formula	symmetry	case	theory	remark	result
intermetallic Mg₄Ag₃Zn₂	C2/m	-	DFT-r2SCAN	-	unscreened plasma energy of the conduction electrons 7.58 eV; smallest eigenvalue of the unscreened plasma frequency tensor 7.40 eV; first (lowest) plasmon energy 9.63 eV; LSPR quality factor −ε′/ε″ (λ = 633 nm) 1.1; solar-weighted absorptance of an optically thick sample 20 %; visible light transmittance of a 10 nm film 19 %
PtRhTe4	P2/m	-	r2SCAN+rVV10	-	elastic tensor component C11 62.8 GPa; elastic tensor component C12 32.4 GPa; elastic tensor component C13 31.9 GPa; elastic tensor component C22 147 GPa; elastic tensor component C23 56.4 GPa; elastic tensor component C33 144 GPa
intermetallic VMo	Cmmm	-	PET-OMAD-S (machine-learned potential)	-	average volume per atom 14 Å³/atom
BeGeAsP	I2₁2₁2₁	-	DFT-r2SCAN	-	average volume per atom 19 Å³/atom
BeTa4Se8	F-43m	-	r2SCAN+rVV10	-	enthalpy of formation -0.9 eV atom⁻¹
RhV2S6	C2/m	-	r2SCAN+rVV10	-	resistivity × MFP, worst axis 131 ×10⁻¹⁶ Ω m²
SrBi₂ZrO₆ (strontium bismuth zirconium oxide)	R3	p-type carriers	HSE06+SOC	The holes are so heavy that they may hop rather than move in bands, which the calculation assumes	(S²σ/τ)_max at T = 300 K 12 ×10¹⁰ W/(m K² s); (S²σ/τ)_max at T = 600 K 9.6 ×10¹⁰ W/(m K² s); (S²σ/τ)_max at T = 900 K 7.8 ×10¹⁰ W/(m K² s)
In₄AlP₃Sb₂	Imm2	-	DFT-r2SCAN	-	lowest q = 0 optical phonon frequency ν_opt (minus sign if imaginary) 35.09 cm^-1
PrMo₂Si₂C	P4/mmm	-	DFT-r2SCAN	-	Drude plasma energy ħΩ_p 3.84 eV; r.m.s. Fermi speed 4.45 ×10⁵ m/s; electrical resistivity times electron MFP 15.6 ×10⁻¹⁶ Ω m²; smallest principal plasma frequency 3.53 eV; ωp,max 3.99 eV; resistivity × MFP along the best axis 14.8 ×10⁻¹⁶ Ω m²
BiNb₆S₈ (bismuth niobium sulfide)	P3̄	-	DFT-r2SCAN	-	average volume of bismuth atoms by Bader partitioning 29.4 Å3; average volume of niobium atoms by Bader partitioning 13.3 Å3; average volume of sulfur atoms by Bader partitioning 20.5 Å3
intermetallic Mn₂Pd₆Ag	C2/m	(001) surface plane, 7.8 Å slab	WC	not the ground state	electron work function 4.8 eV
ScAuGe (scandium gold germanide)	F4̄3m	-	RPA@r2SCAN	-	enthalpy of formation -0.7 eV atom⁻¹